First-principles data

When SrLa3Al2 [Pmc21] is calculated with DFT (r2SCAN), the stiffness coefficient c44 is 20.8 GPa, the stiffness coefficient c55 is 22.1 GPa and the stiffness coefficient c66 is 18.6 GPa.
When rhombohedral Sc4Rh3Pt [R-3m] is calculated with DFT (r2SCAN), the color coordinate L* is 72, the a* (CIELAB colour) is 9, the CIELAB b* is 20 and the CIELAB chroma is 22.
When MgScAlO4 [R3m] is calculated with vdW-DF-cx, the theoretical smallest valence-to-conduction band gap at the same k-point is 4.300 eV.
When rhombohedral MgZrO3 (magnesium zirconate) [R-3] (temp. 600 K) is calculated with DFT (r2SCAN), the median free path ℓ of the phonons that carry heat is 23 nm, the median group velocity of heat-carrying phonons is 3.9 km/s and the median heat-carrier lifetime is 4.8 ps.
We ran PBE0 on substitutional hafnium on the gallium site complexed with substitutional magnesium on the gallium site in β-gallium(III) oxide and found that its (0/+1) donor level above the valence band is 0.86 eV.
When NiPd2Zn3 [P-3m1] is calculated with DFT (r2SCAN), the g(E_F) is 0.49 per eV per atom.
We ran DFT (r2SCAN) on double perovskite Ba2ScTaO6 and found that its E_f is -3.50 eV per atom.
We ran DFT (r2SCAN) on Na4Al3Ge3O12I sodalite and found that its stiffness coefficient c11 is 81.7 GPa, its stiffness coefficient c12 is 45.9 GPa and its stiffness coefficient c44 is 31.2 GPa.